Calculated properties

r2SCAN run on monoclinic Ca2AlSbO6 (P21/c) finished: shear modulus G = 106 GPa, E = 267 GPa, Poisson's ratio σ = 0.26, crystal density = 4.90 g/cm^3, B = 183 GPa, universal elastic anisotropy (A_U) = 0.14
r²SCAN+rVV10 run on monoclinic C20H8S2 (P21/c) finished: electron effective mass along the b axis = 7.8 m_0, electron mass 3° off the a-axis = 8.8 m_0
r²SCAN with HSE06 band edges run on Gd3Si5 on InGaP2(001) (remark: this method failed a lab check: a barrier's change between two contacts on one III–V crystal; this method failed a lab check: a barrier's change between two nitrides or other such compounds on Si or Ge; 4f levels left out) finished: n-type barrier height = 0.68 eV, p-type barrier height = 1.05 eV
HSE06+BSE run on rhombohedral NaBrF2 (R-3m) finished: binding energy of the first direct exciton = 2.726 eV
HSE06 run on MgSn3PbSe5 (Cm) finished: ΔE_f = -0.61 eV/atom
r2SCAN run on rhombohedral NaSr3SbO6 (R-3c), at 600 K finished: phononic part of the thermal conductivity for heat flow along the crystallographic a axis = 2.4 W/(m·K), b-axis lattice thermal conductivity = 2.4 W/(m·K), κ_ph ∥ c = 2.8 W/(m·K)
r²SCAN+rVV10 run on monoclinic C4H8AgNO4S2 (P21/c) finished: average QTAIM atomic volume of Ag = 19.5 Å3, average QTAIM atomic volume of C = 8.3 Å3, average QTAIM atomic volume of O = 15.2 Å3, average QTAIM atomic volume of N = 5.8 Å3, average QTAIM atomic volume of H = 5.2 Å3, average QTAIM atomic volume of S = 19.8 Å3
r2SCAN run on tetragonal Cu-Ag-Al compound CuAgAl2 (P4/mmm) finished: interband ε_2 at 3 eV = 11, interband ε_2 at 5 eV = 4.8
LDA run on ZnGeO3 (Amm2) finished: min. optical phonon freq. at Γ (imag. as negative) = 35.73 cm^-1
r²SCAN+U run on tetragonal magnesium cobalt tin oxide Mg30CoSnO32 (P4/mmm) finished: ΔE_f = -2.88 eV/atom
r2SCAN run on hexagonal neodymium aluminum silicide Nd2Al3Si (P6/mmm) finished: ΔE_f = -0.63 eV/atom
r2SCAN run on orthorhombic Mg2SiO4 (Cmc21) finished: total magnetic moment per atom = 0.00 μ_B/atom
r2SCAN run on hexagonal magnesium aluminum boride MgAlB4 (P6/mmm) finished: stiffness coefficient c11 = 567 GPa, stiffness coefficient c12 = 73.0 GPa, stiffness coefficient c13 = -10.3 GPa, stiffness coefficient c33 = 409 GPa, stiffness coefficient c44 = 61.6 GPa
r2SCAN run on triclinic lanthanum nickel oxide LaNiO4 (P-1), +2% uniaxial strain along [001] (remark: doubtful: this method may have relaxed the cell to another structure than the given one) finished: min. optical phonon freq. at Γ (imag. as negative) = 86.76 cm^-1
SOGGA run on CsNa2Sb (Fm-3m) finished: min. optical phonon freq. at Γ (imag. as negative) = 64.23 cm^-1, optical anisotropy Δn (n_e − n_o) = 0.000
r²SCAN+rVV10 run on C6H18Cl2N2O2 (P-1) finished: stiffness coefficient c44 = 9.6 GPa, stiffness coefficient c55 = 7.8 GPa, stiffness coefficient c66 = 7.3 GPa, stiffness coefficient c14 = 1.3 GPa, stiffness coefficient c15 = 0.6 GPa, stiffness coefficient c16 = -1.5 GPa